Calculations on a nanosheet of NbTaCSe$_{2}$ (parallel-stacked bilayer, Se on top of Se) with r2SCAN+D3(BJ) yield a binding energy of the two layers of 0.364 J/m². Calculations on a nanosheet of Po$_{3}$Bi$_{2}$ (parallel-stacked bilayer with Po directly above non-interfacial Po) with DFT-LDA yield a binding energy of the two layers of 0.466 J/m². With DFT-LDA, we obtain for a nanosheet of ZrSeHI (180°-twisted bilayer, Se-on-I stacking) a binding energy of the two layers of 0.095 J/m².